First-principles data

When trigonal BiGeLiSe₃ (No. 156) is calculated with r2SCAN, the θ_D from the mean sound velocity is 186.6 K.

We ran PBEsol on Ti2ZrTaW4Si4 (Amm2) (on the lattice of Hf2ZrTaW4Si4) and found that its θ_D from the mean sound velocity is 413.4 K.

When AgCuAl2Se4 (I-42m) is calculated with BEEF-vdW, the θ_D from the mean sound velocity is 244.1 K.

When orthorhombic Co₂MgO₃ (No. 71) is calculated with PET-OMat-S (machine-learned potential) (remark: not the ground state), the θ_D from the mean sound velocity is 620.3 K.